Computed values

compound & symmetry & system & functional & remark & result \\
\hline
amorphous Sb27Ge22Sn15Te36 & - & - & r2SCAN+rVV10 & a learned potential made the glass; this method failed its lab check; its conductivities tend to be low & Allen-Feldman thermal conductivity (600 K) 0.172 W/(m K) \\
V$_3$Co$_7$ & No. 12 & -0.5% biaxial strain in the (100) plane & r2SCAN & - & lattice constant a 12.79 Å; lattice constant b 3.480 Å; lattice constant c 4.916 Å; density 8.802 g/cm³; mean distance to the nearest neighbour 2.415 Å; shortest distance from V to its first shell of neighbours 2.399 Å \\
Ti5Te8 & C2/m & - & r2SCAN & - & density 6.12 g/cm³; energy above competing phases -9 meV/atom; cohesive energy 4.05 eV/atom; states at Fermi level 0.36 per eV per atom \\
BiTiO$_3$Cl & No. 12 & - & r2SCAN+rVV10 & - & hole mass (along b) 2.0 m_e; hole mass (at 16° from the normal to the ab plane) 4.4 m_e; hole mass (at 16° from a) 9.4 m_e \\
TiSn$_3$O$_8$(011) & No. 71 & terminated by 2 O over 2 Sn, from the bulk band edges & HSE06 & - & surface ionization energy 9.23 eV \\
La$_4$CoPt$_3$ & No. 25 & - & r2SCAN & - & mean Bader charge (La) 1.39 e; mean Bader charge (Co) -0.99 e; mean Bader charge (Pt) -1.52 e \\
Hf$_2$Au$_3$ & No. 129 & - & r2SCAN & - & density 16.82 g/cm³; mean distance to the nearest neighbour 2.874 Å; lattice constant a 3.526 Å; lattice constant c 15.05 Å; mean distance from the Hf site to its 10 nearest neighbours 2.958 Å \\
LaPdAuSn & No. 187 & - & r2SCAN & - & elastic constant (C11) 129 GPa; elastic constant (C12) 81.1 GPa; elastic constant (C13) 66.2 GPa; elastic constant (C33) 94.4 GPa; elastic constant (C44) 31.0 GPa \\